Computed values

When NiBr2 (space group R-3m, no. 166) is calculated with DFT-LDA, the unit-cell volume (hexagonal axes, 9 atoms) is 182.4 Å³ and the volume per atom is 20.26 Å³.
We ran r2SCAN meta-GGA on SrPt3O6 (space group Cmmm, no. 65) and found that its unit-cell volume is 249.1 Å³ and its number of formula units Z is 2.
When In2SnO5 (space group C2/c, no. 15) is calculated with HSE06 hybrid DFT, the unit-cell volume is 409.3 Å³ and the number of atoms in the cell is 32.
We ran r2SCAN meta-GGA on MgOsO4 (space group P2/c, no. 13) and found that its unit-cell volume (Z = 2) is 130.0 Å³ and its volume per atom is 10.83 Å³.
When Rb2BiF5 (space group Pnma, no. 62) is calculated with r2SCAN meta-GGA, the unit-cell volume (32 atoms) is 594.6 Å³.
We ran SevenNet-0 (machine-learned potential) on La2Au (space group Fm-3m, no. 225) and found that its unit-cell volume (Z = 4) is 406.2 Å³.
We ran SevenNet-0 (machine-learned potential) on TiPdGe (space group P-62m, no. 189) and found that its unit-cell volume (9 atoms) is 143.6 Å³.
We ran r2SCAN meta-GGA on Sn2Cd3SeTe4 (space group I4/mmm, no. 139) and found that its unit-cell volume (20 atoms) is 575.8 Å³.
When Au2InGaSe4 (space group I-42m) is calculated with DFT (PBEsol), the unit-cell volume is 410.1 Å³ and the number of formula units Z is 2.
We ran MACE-MPA-0 (machine-learned potential) on RbK3AuICl2 (space group Pm, no. 6) and found that its unit-cell volume (8 atoms) is 308.1 Å³.
When RbBaP (space group P63/mmc, no. 194) is calculated with HSEsol, the unit-cell volume is 188.6 Å³ and the number of atoms in the cell is 6.
When Li2Ca (space group Fd-3m, no. 227) is calculated with DFT (PBEsol), the unit-cell volume is 652.9 Å³, the number of formula units Z is 8 and the volume per atom is 27.21 Å³.